Computed values

Calculations on the (103) surface of ZrNi2P2 (I4/mmm) (ending in Ni over P) with DFT-r2SCAN yield a γ_surf of 0.9 J/m².
Calculations on the (001) face of Cu2Au (I41/amd) (5.7 Å film) with DFT-r2SCAN yield a γ_surf of 1.2 J/m².
Calculations on the (111) face of Fe3As (Pm-3m) (6.2 Å film) with DFT-PBEsol yield a γ_surf of 1.4 J/m².
With DFT-r2SCAN, we obtain for the (112) surface of Ca5Ge3 (I4/mcm) a γ_surf of 0.8 J/m².